At the r2SCAN level, HgS<sub>2</sub>O<sub>7</sub> [P2<sub>1</sub>/c] shows an electron band mass of 1.10 mₑ.
According to LDA, Al<sub>2</sub>NP [R3m] (remark: doubtful: it includes the strain energy of another functional's geometry) has a formation energy from the elements of -0.83 eV per atom.
According to LDA, ReWTe<sub>4</sub> [P-3m1] has an electronic DOS in a window of about ±0.4 eV centered on the Fermi energy of 0.555 states/eV per atom and a max. atomic spin moment m<sub>s</sub> of 0.000 μB.
At the r2SCAN level, TaMnIrPt [Pmmm] shows a ρλ figure of merit along the worst transport axis of 13.5 ×10⁻¹⁶ Ω m² and a current spin polarisation P of -65 %.
According to r2SCAN, FeV<sub>2</sub>Se<sub>4</sub> [Cm] (absolute temperature 300 K) has a frequency at 50% cumulative lattice thermal conductivity of 53 cm-1 and a frequency at 90% cumulative lattice thermal conductivity of 130 cm-1.
According to r2SCAN, NaAgSe [P4/nmm] has a pressure derivative of the band gap of 28.5 meV/GPa, a theoretical dE_g/d ln V of -1.14 eV, a theoretical change in the smallest direct energy gap per unit volumetric strain of -1.14 eV and an inverse volume compressibility of 40.1 GPa.
At the r2SCAN level, Lu2AuCuGe2 [P3m1] (on the lattice of Y2AuCuGe2) (remark: doubtful) shows an e-ph resistivity at 300 K (I ∥ ab) of 74.04 μΩ cm, a phonon-limited resistivity along the c axis at 300 K of 180.9 μΩ cm, an e-ph coupling constant of 0.304 and a mean free path l<sub>e</sub> of conduction electrons at 300 K of 17.46 nm.
According to r2SCAN+U, AcCdCr<sub>2</sub>O<sub>8</sub> [I-4m2] has a θ<sub>CW</sub> of -20 K.
According to r2SCAN, the (110) surface of Gd3Pt [Pnma] has an E<sub>vac</sub> − E<sub>F</sub> of 3.29 eV.
According to r2SCAN, Ba<sub>4</sub>CuInBi<sub>4</sub> [I222] has a formation energy from the elements of -0.87 eV per atom.
At the r2SCAN+rVV10 level, MgIn<sub>6</sub>Bi<sub>2</sub> [C2/c] shows an orbital-resolved DOS at E<sub>F</sub> for In 5s (eV⁻¹ per In atom) of 0.11, an orbital-resolved DOS at E<sub>F</sub> for In 5p (eV⁻¹ per In atom) of 0.31, an orbital-resolved DOS at E<sub>F</sub> for Bi 6s (eV⁻¹ per Bi atom) of 0.043 and an orbital-resolved DOS at E<sub>F</sub> for Bi 6p (eV⁻¹ per Bi atom) of 0.44.
At the r2SCAN level, BaAg<sub>6</sub>Sn<sub>6</sub> [Immm] shows an ε<sub>2</sub>^inter(3 eV) of 13 and an ε<sub>2</sub>^inter(5 eV) of 3.8.